Computed values

## Sr3ZnBi2O9 (space group P-3m1)
DFT (PBEsol) results
unit-cell volume: 209.6 Å³
number of formula units Z: 1

## Zn5Se4S (space group R3m)
r2SCAN meta-GGA results
unit-cell volume (hexagonal axes): 662.4 Å³
number of formula units Z: 3
volume per atom: 22.08 Å³

## B4AlP3As2 (space group R3m)
DFT (PBEsol) results
conventional cell volume (hexagonal axes, Z = 3): 418.2 Å³
volume per atom: 13.94 Å³

## Na2SO4 (space group P6222)
r2SCAN+rVV10 results
volume of the conventional unit cell (21 atoms): 269.6 Å³